First-principles data

tetragonal LaAsO4 (lanthanum arsenate) in I4_1/a, tetragonal was studied in r²SCAN, where its wavenumber of the most intense infrared band equals 775 cm-1, its IR intensity of the most intense mode equals 1769 km/mol, its total infrared intensity equals 4494 km/mol and its maximum polar LO phonon wavenumber equals 882 cm-1.
La2Zr2O7 in Fd-3m was studied in r²SCAN, where its wavenumber of the most intense infrared band equals 318 cm-1, its IR intensity of the most intense mode equals 7539 km/mol, its total infrared intensity equals 13502 km/mol and its maximum polar LO phonon wavenumber equals 654 cm-1.
Within r²SCAN+rVV10 and r²SCAN, monoclinic Pb3SI3Br in P2_1/m, monoclinic is found to have a wavenumber of the most intense infrared band of 200 cm-1, an IR intensity of the most intense mode of 278 km/mol, a total infrared intensity of 1629 km/mol and a maximum polar LO phonon wavenumber of 294 cm-1.
Within r²SCAN, trigonal SnGeSiO6 in P312, trigonal is found to have a wavenumber of the most intense infrared band of 600 cm-1, an IR intensity of the most intense mode of 3329 km/mol, a total infrared intensity of 7800 km/mol and a maximum polar LO phonon wavenumber of 852 cm-1.
Within r²SCAN, PbFCl-type NdSeF is found to have a wavenumber of the most intense infrared band of 199 cm-1, an IR intensity of the most intense mode of 332 km/mol, a total infrared intensity of 1068 km/mol and a maximum polar LO phonon wavenumber of 393 cm-1.
Within r²SCAN and HSE06, fluorite plutonium dioxide is found to have a wavenumber of the most intense infrared band of 312 cm-1, an IR intensity of the most intense mode of 2865 km/mol, a total infrared intensity of 2865 km/mol and a maximum polar LO phonon wavenumber of 570 cm-1. Experiment gives it a zone-centre LO phonon of 578 cm⁻¹ (1LO Raman band, Raman spectroscopy).
rhombohedral NaCeSe2 in R-3m, rhombohedral was studied in r²SCAN+rVV10 and HSE06, where its wavenumber of the most intense infrared band equals 141 cm-1, its IR intensity of the most intense mode equals 647 km/mol, its total infrared intensity equals 930 km/mol and its maximum polar LO phonon wavenumber equals 220 cm-1.
rhombohedral Y3MoO6 in R-3, rhombohedral was studied in r²SCAN+U and HSE06, where its wavenumber of the most intense infrared band equals 347 cm-1, its IR intensity of the most intense mode equals 1505 km/mol, its total infrared intensity equals 8105 km/mol and its maximum polar LO phonon wavenumber equals 645 cm-1.
Within r²SCAN+U and HSE06, Zn2TaMoO6 in P21/m is found to have a wavenumber of the most intense infrared band of 593 cm-1, an IR intensity of the most intense mode of 1094 km/mol, a total infrared intensity of 10489 km/mol and a maximum polar LO phonon wavenumber of 746 cm-1.
Within r²SCAN, triclinic Bi2MgTiO6 (bismuth magnesium titanate) in P1, triclinic is found to have a wavenumber of the most intense infrared band of 658 cm-1, an IR intensity of the most intense mode of 1300 km/mol, a total infrared intensity of 9790 km/mol and a maximum polar LO phonon wavenumber of 800 cm-1.
Within r²SCAN, monoclinic NaGeTaO5 in C2/c, monoclinic is found to have a wavenumber of the most intense infrared band of 525 cm-1, an IR intensity of the most intense mode of 1538 km/mol, a total infrared intensity of 9287 km/mol and a maximum polar LO phonon wavenumber of 909 cm-1.
melilite-type Er2Be2GeO7 was studied in r²SCAN, where its wavenumber of the most intense infrared band equals 780 cm-1, its IR intensity of the most intense mode equals 1201 km/mol, its total infrared intensity equals 8587 km/mol and its maximum polar LO phonon wavenumber equals 1030 cm-1.
Within r²SCAN, trigonal Pd2ZrO6 in P-31m, trigonal is found to have a wavenumber of the most intense infrared band of 517 cm-1, an IR intensity of the most intense mode of 5787 km/mol, a total infrared intensity of 10980 km/mol and a maximum polar LO phonon wavenumber of 695 cm-1.
triclinic CuNiF5 in P-1, triclinic was studied in PBEsol+U, where its wavenumber of the most intense infrared band equals 651 cm-1, its IR intensity of the most intense mode equals 392 km/mol, its total infrared intensity equals 1399 km/mol and its maximum polar LO phonon wavenumber equals 672 cm-1.
monoclinic La2NiGaO6 in P2_1/c, monoclinic was studied in r²SCAN+U and HSE06, where its wavenumber of the most intense infrared band equals 312 cm-1, its IR intensity of the most intense mode equals 1175 km/mol, its total infrared intensity equals 8912 km/mol and its maximum polar LO phonon wavenumber equals 682 cm-1.
ZrWMoO8 in P3m1 was studied in r²SCAN+rVV10 and r²SCAN, where its wavenumber of the most intense infrared band equals 756 cm-1, its IR intensity of the most intense mode equals 7702 km/mol, its total infrared intensity equals 14471 km/mol and its maximum polar LO phonon wavenumber equals 1039 cm-1.
Within r²SCAN, tetragonal Cs3GeF7 in P4/mbm, tetragonal is found to have a wavenumber of the most intense infrared band of 582 cm-1, an IR intensity of the most intense mode of 593 km/mol, a total infrared intensity of 1972 km/mol and a maximum polar LO phonon wavenumber of 620 cm-1.
Within r²SCAN+U and HSE06, Ni5O8 in R-3m is found to have a wavenumber of the most intense infrared band of 559 cm-1, an IR intensity of the most intense mode of 2331 km/mol, a total infrared intensity of 7119 km/mol and a maximum polar LO phonon wavenumber of 677 cm-1.
orthorhombic TlMnCl3 (thallium manganese chloride) in Pnma, orthorhombic was studied in r²SCAN+U+rVV10 and HSE06, where its wavenumber of the most intense infrared band equals 177 cm-1, its IR intensity of the most intense mode equals 187 km/mol, its total infrared intensity equals 890 km/mol and its maximum polar LO phonon wavenumber equals 278 cm-1.
tetragonal NaGdTiO4 in P4/nmm, tetragonal was studied in r²SCAN and HSE06, where its wavenumber of the most intense infrared band equals 326 cm-1, its IR intensity of the most intense mode equals 2385 km/mol, its total infrared intensity equals 7276 km/mol and its maximum polar LO phonon wavenumber equals 912 cm-1.